Task: estimate the r²SCAN result for Li7AsN4 (space group P42/nmc).
Answer: electron effective mass m* 0.47 m_0

Q: What does LDA give for BeGePSb (space group Cc) (remark: doubtful: the gap is so narrow that the bands may be inverted)?
A: The electron effective mass m* is 0.29 m_0.

Q: What does r2SCAN+rVV10 give for Ce4MnBr5 (space group C2/m)?
A: The electron effective mass m* is 6.20 m_0.

Task: estimate the r²SCAN result for CsRh5S8 (space group C2/m).
Answer: electron effective mass m* 1.80 m_0

Task: estimate the r²SCAN result for AmTaF7 (space group P21/m).
Answer: electron effective mass m* 9.90 m_0

Task: estimate the r²SCAN result for Cu2ZnGeSe2S2 (space group Fmm2).
Answer: electron effective mass m* 0.13 m_0

Q: What does r²SCAN give for Li4HfIrO6 (space group C2)?
A: The electron effective mass m* is 8.60 m_0.

Task: estimate the GGA-PBEsol result for Cd4Zn3S6Se (space group R3m).
Answer: electron effective mass m* 0.12 m_0

Task: estimate the r²SCAN result for Ag3AuHg2O8 (space group P-1) (under uniaxial strain of -1% in the [100] direction) (remark: doubtful).
Answer: electron effective mass m* 1.97 m_0

Task: estimate the r²SCAN result for BaCuO4 (space group P-1) (remark: doubtful).
Answer: electron effective mass m* 2.34 m_0

Task: estimate the r2SCAN+rVV10 result for Ge4TeSe3 (space group R3m).
Answer: electron effective mass m* 0.24 m_0

Task: estimate the r²SCAN result for CsRbNiBr5 (space group Imm2).
Answer: electron effective mass m* 2.21 m_0